Simulation summary

MoNbO₂ (R-3m) / r2SCAN / largest atomic magnetic moment 0.66 μ_B / Js 0.00 T / spin polarization ratio at the Fermi energy (absolute value) 0.00 % / magnetic energy difference ΔE = E_other − EFM (lowest-energy other order) -22 meV per magnetic atom
SnPd₄B (Cmc2₁) / r2SCAN / nearest-neighbour Pd–B distance 2.01 angstrom / nearest-neighbour Pd–Sn distance 2.69 angstrom
Sr₂ZnSe₃O₉ (P-1) / r2SCAN / number of 3d electrons per zinc atom in filled states 9.9 / zinc 3d band centre (filled states only, valence band top at zero) -4.26 eV / number of 4p electrons per selenium atom in filled states 2.1 / selenium 4p band centre (filled states only, valence band top at zero) -4.78 eV / number of 2p electrons per oxygen atom in filled states 5.0 / oxygen 2p band centre (filled states only, valence band top at zero) -2.57 eV
BeB₂S₄ (I-4), temperature: 300 / Boltzmann equation in the hybrid HSE06 / κl,avg (HSE06, T = 300 K) 63.2 W/(m K) / lattice thermal conductivity along the least conductive direction at 300 K (BTE, HSE06) 56.17 W/(m K) / κL,max/κL,min at 300 K (HSE06, BTE) 1.37 / average phonon linewidth-to-frequency ratio at 300 K from the Boltzmann transport equation with HSE06 0.34 % / relative coherence contribution to the lattice thermal conductivity at 300 K (BTE, HSE06) 0.18 %
MnVO3 (Cmcm) / r2SCAN+U shifted to the HSE06 gap / photon energy at which the direct absorption coefficient reaches 1 μm⁻¹ 3.54 eV / calculated absorption onset relative to the band gap 0.20 eV / photon energy at which the direct absorption coefficient reaches 10 μm⁻¹ 3.69 eV / direct-transition absorption coefficient α(589 nm) 0.00 per μm / maximum theoretical PV efficiency for a 0.5-micrometer-thick absorber (direct absorption only) 1.1 %
InAsSe₃ (C2/m), negative charge carriers (e⁻) / r2SCAN+SOC (remark: The undoped crystal's own electrons and holes change the coefficient by 10 μV/K or more up to 10¹⁹ per cm³ at 600 K and up to 10¹⁹ at 900 K, and the second set's often at heavier doping and lower temperature too. Those values hang on the gap, and on giving electrons and holes the same relaxation time. r2SCAN usually makes a gap too narrow. HSE06 gives these bands a gap of 0.87 eV) / thermoelectric power (TEP) at 900 K with doping of 1e+18 per cubic centimetre -138 μV/K / thermoelectric power (TEP) at 900 K with doping of 1e+19 per cubic centimetre -212 μV/K / thermoelectric power (TEP) at 900 K with doping of 1e+20 per cubic centimetre -184 μV/K / thermoelectric power (TEP) at 900 K with doping of 1e+21 per cubic centimetre -54 μV/K
Sr4MgNb3O12 (Im-3m) / r2SCAN / nearest-neighbour Nb–O distance 1.95 angstrom / nearest-neighbour Mg–O distance 2.07 angstrom / nearest-neighbour Sr–O distance 2.84 angstrom
wurtz-stannite CdCu₂SiS₄, neutral S monovacancy (V_{S}), S-rich / HSE06 / E_form 2.76 eV
InRu₃V₂ (0001) surface (P-3m1), slab: large / r2SCAN / r²SCAN adsorption energy of H₂O -0.69 eV / r²SCAN adsorption energy of NH₃ -1.00 eV / E_ads(H₂O) − E_ads(NH₃) (r2SCAN) 0.313 eV
Zn₈Au₂Pd (Imm2) / r2SCAN / number of 4d electrons per palladium atom in filled states 9.6 / band center ε_4d − EF of occupied Pd states -3.48 eV / number of 5d electrons per gold atom in filled states 9.8 / band center ε_5d − EF of occupied Au states -5.33 eV / number of 3d electrons per zinc atom in filled states 10 / band center ε_3d − EF of occupied Zn states -7.78 eV
CoNi5Zn4 (P4/mmm) / r2SCAN / density of states at the Fermi level 0.43 per eV per atom
LuLaP₂ (P4/mmm) / PET-OMat-S (machine-learned potential) / min. optical phonon freq. at Γ (imag. as negative) 80.64 1/cm
IrTi (Cmmm) / PBEsol / enthalpy of formation -0.86 eV/atom
Pa2N2Po (I4/mmm) / r2SCAN / product of resistivity and electron mean free path along the least favourable axis 43.6 ×10⁻¹⁶ Ω m² / spin polarisation of the current 100 %
C₃H₁₁Br₃InNSi (P2₁/c) / r2SCAN+rVV10 / E_above_hull 51 meV/atom / cohesive energy Ec 3.73 eV/atom / density 2.61 g cm⁻³
RbAgO(110)/LaSeF(0001) interface / r2SCAN+rVV10 / work of interfacial separation 0.65 J/m^2 / closest atomic contact across the interface 2.19 angstrom / interface dipole -0.95 eV
Cu₄Mn₃Si (R-3m) / r2SCAN / bulk modulus B 114 GPa
P4/mmm TaRu(110) on C2/m In2Ge2O7(111) / r2SCAN+rVV10 (remark: this method failed a lab check: work of separation) / work of interfacial separation 3.64 J/m^2
UO2(H2AsO4)2·H2O (C2/c) / r2SCAN+rVV10 shifted to the HSE06 gap / b-axis refractive index at 589 nm 1.70 / principal refractive index at 589 nm (19° from a) 1.70 / refractive index at 589 nm at 16° to the c axis 1.82
GaInPt₂Ba (P4/nmm) / r2SCAN / product of resistivity and electron mean free path along the least favourable axis 30.1 ×10⁻¹⁶ Ω m²
InPt₉Y₂ (P4/mmm) / r2SCAN / average volume per atom 16.9 Å^3/atom
MgIrCuGa (F-43m) / rVV10+SOC / average volume per atom 14.7 Å^3/atom
VTiLa₂N₅ (010) surface (Cmc2₁), half a layer of N termination above N / r2SCAN / direction-averaged surface stress (tensile positive) 0.4 N/m
Ti₃Zn₂O₈ (R-3m) / r2SCAN / energy offset between the first and second valence bands 0.17 eV
NiCoP₆ (C2/m) / r2SCAN / real part of the dielectric function at 633 nm 20 / absorptive part ε2 of the complex permittivity for 633 nm light 10
Sr₅Ge₂N₆ (C2/c), Ge monovacancy (V_{Ge}) / HSE06 / (0/-) charge transition level above the VBM 2.24 eV / (0/-) charge transition level below the CBM 0.26 eV
Al₄Pd₅Ta (101) surface (P4/mmm), 11.6 Å film / vdW-DF2 (remark: doubtful: it includes the strain energy of another functional's geometry) / E_surf 1.21 J/m^2
Ni₈NbSc₃ (R3m) / r2SCAN / spectral width of the indefinite-permittivity range 0.00 eV / ⟨ε2^inter⟩ (800–2500 nm) 62
IrNiSi₂ (Pmc2₁) / r2SCAN / ⟨V_Bader⟩(Ni) 12.2 Å³ / ⟨V_Bader⟩(Ir) 19.2 Å³ / ⟨V_Bader⟩(Si) 10.6 Å³
Ga₂Au₂HfBa (P-6m2) / r2SCAN / Ba-site Vzz -12.6 ×10²¹ V/m² / Ba quadrupolar asymmetry parameter ηQ 0.00 / Ba quadrupolar coupling constant CQ (absolute value) 71.7 MHz / highest-frequency Ba NQR line 35.8 MHz / Hf quadrupolar asymmetry parameter ηQ 0.00
Y₅GeP₄ (I4/m) / r2SCAN (remark: metallic, and in good metals electrons carry most of the heat) / Pugh ratio (K/G) 1.70 / longitudinal wave speed cL 5.76 km s⁻¹ / transverse wave speed cT 3.30 km s⁻¹ / Debye-averaged speed of sound 3.67 km s⁻¹ / θD 382 K / κph,min 0.84 W/(m K)
GaCu₂AgS₄ (I-42m) / BEEF-vdW / N(E) within ~0.2 eV of EF 0.775 states/eV per atom